Calculated properties

compound & symmetry & case & experiment & method & result \\
\hline
FeSi2 & Fmmm & - & - & PBEsol+DMFT & electronic specific heat coefficient C$_{el}$/T 18.723 mJ/(mol K²) \\
Au2ZrGa & Fm-3m & - & - & r²SCAN & energy above hull (E$_{hull}$) 95 meV atom⁻¹; E$_{coh}$ per atom 4.31 eV per atom; DOS(E$_{F}$) 0.30 per eV per atom; bare linear specific-heat coefficient γ$_{b}$ 2.80 mJ/(mol K²); mass density 12.71 g/cm³; ΔH$_{f}$ (incl. SOC) -0.484 eV per atom \\
ScNi$_{4}$Al$_{3}$ & R$\bar{3}$m & - & - & r²SCAN & energy above hull (E$_{hull}$) 27 meV atom⁻¹; E$_{coh}$ per atom 4.80 eV per atom; DOS(E$_{F}$) 0.43 per eV per atom; bare linear specific-heat coefficient γ$_{b}$ 8.08 mJ/(mol K²); mass density 5.91 g/cm³ \\
Ca$_{3}$Ga$_{3}$SbSi$_{2}$O$_{14}$ & P321 & - & - & r²SCAN & vib. entropy (50 K) 34 J/(mol K); vib. entropy (100 K) 115 J/(mol K); vib. entropy (200 K) 285 J/(mol K); vib. entropy (298 K) 432 J/(mol K); vib. entropy (600 K) 759 J/(mol K); vib. entropy (1000 K) 1033 J/(mol K) \\
BiMo$_{2}$S$_{2}$ & P2$_{1}$/m & - & - & r²SCAN & energy above hull (E$_{hull}$) 73 meV atom⁻¹; E$_{coh}$ per atom 4.40 eV per atom; DOS(E$_{F}$) 0.39 per eV per atom; bare linear specific-heat coefficient γ$_{b}$ 4.60 mJ/(mol K²); mass density 7.63 g/cm³; ΔH$_{f}$ (incl. SOC) -0.499 eV per atom \\
Na$_{2}$Sn$_{4}$O$_{9}$ & P$\bar{3}$c1 & element: Na & - & r2SCAN+rVV10, harmonic & upper-to-lower edge frequency ratio of the lowest phonon band gap (r2SCAN, 1 if no gap) 1.04; r2SCAN-calculated energy of zero-point motion 66.9 meV atom⁻¹; lattice vibrational entropy (r2SCAN, T = 298 K) 278 J/(mol K); centroid of the Na-projected phonon DOS calculated with r2SCAN 246 cm^-1; average force constant of the Na atoms from the r2SCAN meta-GGA 88 N/m; RMS displacement of Na along one axis at 0 K (r2SCAN) 0.0571 Å \\
Ti2Cu3Ga & R-3m & - & - & PBEsol+DMFT & electronic specific heat coefficient C$_{el}$/T 64.02 mJ/(mol K²) \\
1T-NbS$_{2}$ & - & - & NbS2 (phase not stated): Sommerfeld coefficient = 10.71 mJ/(mol K²) & PBEsol+DMFT & electronic specific heat coefficient C$_{el}$/T 5.388 mJ/(mol K²) \\